Calculated properties

crystal	symmetry	case	theory	remark	result
In₂AlCrO₆	R3	-	r2SCAN+U	-	calculated nonpolar reference bandgap 1.88 eV
NdNiGa₂	Cmmm	-	r²SCAN	-	reflectance at 450 nm 38 %; reflectance at 550 nm 44 %; reflectance at 633 nm 49 %; reflectance at 650 nm 51 %
P41212 SiO2(100) on Pnma P2O5(100)	-	-	r2SCAN+rVV10	-	work of separation 1.84 J/m^2; shortest interfacial contact distance 1.60 Å; interfacial dipole shift -0.19 eV
BaSrO2	R-3m	La on Sr's site, in the growth that favours it most	r2SCAN with HSE06 band edges	-	formation energy with the Fermi level at midgap -1.85 eV
MoSi2-type Ti2Pd	I4/mmm	Ag substituting for Ti, 1 in 18	HSE	doubtful: it includes the strain energy of another functional's geometry	ΔE_sub 1.55 eV
LiBa₅Nb₄O₁₅	R3̄m	-	r²SCAN	metallic, and in good metals electrons carry most of the heat	Pugh's ductility index (B/G) 1.86; longitudinal speed of sound 6.03 km s⁻¹; shear wave velocity 3.37 km s⁻¹; Debye-averaged speed of sound 3.76 km s⁻¹; θ_Debye 465 K; κ_L,min 1.2 W/m·K
C₄H₈N₂O₄	C2/m	under 4 GPa	HSE06+D3	-	calculated VBM–CBM gap 4.39 eV
NbV2Si	Ama2	+1% biaxial strain in the (100) plane, other dimensions held	LDA	-	calculated VBM–CBM gap 0.00 eV
(100)-oriented Y₆RhAg₅ surface	Cmmm	-	r²SCAN	-	workfunction 3.26 eV
P6₃/mmc Ta₂AlC(0001) on F4̄3m BN(110)	-	-	r2SCAN+rVV10	this method failed a lab check: work of separation	work of separation 3.77 J/m^2
non-crystalline Ba₀.₃₇Zr₀.₃₂La₀.₃₁O₁.₄₈	-	-	r2SCAN+rVV10	a learned potential made the glass	c_v (harmonic, 500 K) 0.393 kJ/(kg K); c_v (harmonic, 600 K) 0.401 kJ/(kg K)
Ba2Si5N8	Pmn21	Al on Si's site, site 4b at 0.25 0.66 0.19	HSE	-	(0/−) acceptor level above the valence band 0.80 eV; (0/−) acceptor level below the conduction band 3.33 eV